DFT results

CdZn2Be2Te5 (cadmium zinc beryllium telluride) (C2)
functional: r²SCAN+rVV10
volume: 26.7 Å³ per atom

Sc2Hf2Sn2C (scandium hafnium tin carbide) (I4/mmm)
functional: r²SCAN
states at Fermi level with spin-orbit coupling: 0.71 per eV per atom